| Formula | Symmetry | Method | Mean interband ε2 from 800 to 2500 nm |
|---|---|---|---|
| Ag5Au4Cu2 | P2/m | r²SCAN | 27 |